First-principles data

Formula, Space group, Functional, Result
As3Ca2CuZn2, P63/mmc, r²SCAN, hole mass (in the ab plane) 0.21 m_e; hole mass (along c) 1.5 m_e
VWReB6, R-3m, HSE06, computed band gap 0.00 eV